DFT results

When FeRhO3 (R3c) (gap: own, wavelength: 589, thickness: 500) is calculated with r2SCAN+U with independent particles and r2SCAN+U's gap, where absorption reaches 1 per μm (remark: by direct transitions alone, 0.05 eV above the indirect gap), the photon energy at α = 1 × 10⁴ cm⁻¹ is 1.61 eV.
When MgGe2O5 (Pbam) is calculated with r2SCAN with independent particles and HSE06's gap, where absorption reaches 1 per μm (remark: 0.54 eV above the gap), the photon energy at α = 1 × 10⁴ cm⁻¹ is 5.40 eV.